First-principles data

We ran r2SCAN+rVV10 on Pt(111) on ZrO2(101) (tetragonal zirconia structure) (remark: this method failed a lab check: a work of adhesion's change between two substrates) and found that its work of separation is 1.31 J/m², its work of adhesion (at most twice the metal's surface energy) is 1.31 J/m² and its contact angle is 112 degrees.